Compound & Symmetry & System & Functional & Result \\
\hline
orthorhombic MoCr$_{2}$Nb$_{2}$Ta & Cmmm & - & PBEsol & density of states N(E) averaged over approximately E$_{F}$ ± 0.2 eV 0.771 states/eV per atom \\
tetragonal Al$_{5}$NiTaTi & P4/mmm & - & PBEsol & density of states N(E) averaged over approximately E$_{F}$ ± 0.2 eV 0.737 states/eV per atom; DOS spin polarization near E$_{F}$ 24.43 %; polycrystalline shear modulus in the Voigt-Reuss-Hill approximation 76.68 GPa; modulus of elasticity (Hill average) 192.8 GPa; C$_{11}$ 201.7 GPa; C$_{12}$ 129.7 GPa \\
hexagonal AlCu$_{2}$Sr & P6$_{3}$/mmc & - & r2SCAN+D3(BJ)-ATM & density of states N(E) averaged over approximately E$_{F}$ ± 0.2 eV 0.434 states/eV per atom \\
tetragonal Ga$_{2}$Ir$_{3}$Zr & P4/mmm & at 5 GPa & r2SCAN+SOC & density of states N(E) averaged over approximately E$_{F}$ ± 0.2 eV 0.300 states/eV per atom \\